Calculated properties

(110)-oriented Hf4C3N surface in P4/mmm, 4.6 Å thin film by SOGGA -> near-Fermi-level density of states (DOS, window half-width ≈ 0.2 eV) 0.268 states/eV per atom
BeZn4S3Se2 in R3m by MACE-MPA-0 (machine-learned potential) (remark: without LO-TO splitting) -> highest Γ-point phonon frequency 524 cm⁻¹
NbMo2Pt in P42/mmc by DFT (PBEsol) -> lowest zone-centre optic mode frequency (negative when imaginary) 61.08 cm⁻¹
CaLaGaO4 in Pnma by r2SCAN shifted to the HSE06 gap -> optical absorption edge at 1 μm⁻¹ (direct transitions only) 5.33 eV, calculated onset–gap separation (E_onset − E_gap) 0.18 eV, optical absorption edge at 10 μm⁻¹ (direct transitions only) 6.20 eV, optical absorption coefficient for vertical transitions at a wavelength of 589 nm 0.00 per μm, ideal solar conversion efficiency of a 0.5 micron thick PV cell without phonon-assisted absorption 0.0 %
HfRhNiSn in F-43m by DFT (PBEsol) -> lowest zone-centre optic mode frequency (negative when imaginary) 76.54 cm⁻¹
Ba3Fe2TiO9 in P63mc by HSE06 hybrid DFT -> calculated energy band gap 1.9 eV
Ag6CuF8 in C2/m by r2SCAN+U -> shortest Cu–F distance 1.93 Å, shortest Ag–F distance 2.36 Å
V5W3 in P4/mmm by OFR2 -> average volume per atom 14 A^3/atom
CdZnSi2As4 in I-4 by r2SCAN meta-GGA -> enthalpy of formation -0.2 eV/atom
scandium-oxygen glass (40 at.% Sc and 60 at.% O), C replacing Sc (C_Sc), mean value for the sites sampled by HSE06 hybrid DFT (remark: this method failed its lab check; a learned potential made the glass) -> donor level (+/0) above Ev 4.56 eV, donor level (+/0) below Ec 0.93 eV, acceptor level (0/−) above Ev 3.35 eV, acceptor level (0/−) below Ec 2.13 eV, transition level (+/−) above Ev 3.95 eV, transition level (+/−) below Ec 1.53 eV
MgZr2Cu2 in P4/mbm by r2SCAN meta-GGA -> ωp 2.76 eV, RMS Fermi velocity 2.57 ×10⁵ m/s, ρ0λ product 18.4 ×10⁻¹⁶ Ω m², lowest plasma frequency ωp 2.38 eV, highest plasma frequency ωp in any direction 3.40 eV, resistivity–mean free path product along the best axis 13.2 ×10⁻¹⁶ Ω m²
MoS3 in Imma, (001) biaxial strain, ε = +1% by r2SCAN meta-GGA -> lowest zone-centre optic mode frequency (negative when imaginary) -155.7 cm⁻¹
P21/c La2SiO5(100) on R-3m RbHoSe2(10-14) by r2SCAN+rVV10 with HSE06 band edges (remark: 4f levels left out) -> Ev(La2SiO5) - Ev(RbHoSe2) -1.96 eV, Ec(La2SiO5) - Ec(RbHoSe2) 1.71 eV
LiMg4Pd4GeSb3 in R3m by r2SCAN+rVV10 -> enthalpy of formation -0.6 eV/atom
AgSnGe2Te4 in P2/m by DFT-LDA -> calculated energy band gap 0.0 eV
4H-ZnS, antisite S on the Zn sublattice (S_Zn), Wyckoff site 2b, x = 1/3, y = 2/3, z = 0.25 by r2SCAN with HSE06 band edges -> unpaired electron count at charge +2 0.00, unpaired electron count at charge +1 1, unpaired electron count at charge 0 0.00, unpaired electron count at charge -1 1, unpaired electron count at charge -2 0.00
ZrN(100) deposited on Lu2Si2O7(110) by r2SCAN+rVV10 with HSE06 band edges (remark: this method failed a lab check: a barrier's change between two metals on one substrate) -> n-type Schottky barrier 1.41 eV, p-type Schottky barrier 5.31 eV
BaPtIn5 in P4/mmm by r2SCAN meta-GGA -> L* value 86, colour parameter a* 2, b* (CIELAB color) 5, chroma C* 5
In3Te4 in R-3m, single copper impurity atom by r2SCAN+rVV10 (remark: it replaces In; with a chemical potential of -0.52 eV for the replaced atom) -> solution energy relative to the elemental solute 0.58 eV
CaAu2In5 in Immm by r2SCAN meta-GGA -> average net Bader charge per Ca atom 1.47 e, average net Bader charge per Au atom -1.23 e, average net Bader charge per In atom 0.20 e
I41/amd ZrSiO4(110) on P-4m2 CdZnTe2(112) [zincblende (110)] by r2SCAN+rVV10 with HSE06 band edges -> Ev(ZrSiO4) - Ev(CdZnTe2) -3.54 eV, Ec(ZrSiO4) - Ec(CdZnTe2) 1.42 eV
Ba2Ir3O10 in C2/m by r2SCAN meta-GGA -> Ba 5p orbital occupancy per atom 5.9, DOS-weighted average of E − EF over occupied Ba 5p states -11.40 eV, Ir 5d orbital occupancy per atom 6.3, DOS-weighted average of E − EF over occupied Ir 5d states -4.71 eV, O 2p orbital occupancy per atom 4.9, DOS-weighted average of E − EF over occupied O 2p states -3.90 eV
BaHfBi2O8 in C2/m by GW (G0W0 from r2SCAN) -> calculated direct gap Eg,dir 2.011 eV
AgGaGeS4 in I-4 by r2SCAN meta-GGA -> splitting of the top two valence bands 0.40 eV